First-principles data

compound, space group, functional, distance to the next valence band of its spin [eV]
NiMo2Re2S8, Imm2, r2SCAN, 0.01
monoclinic In2MnBr6Cl2, "C2/m, #12", r2SCAN+U+rVV10, 0.20
trigonal SnCrLiCl6, "P-31c, #163", r2SCAN+U, 0.21
tetragonal CoBa2KO4, "I4/mmm, #139", r2SCAN+U, 0.43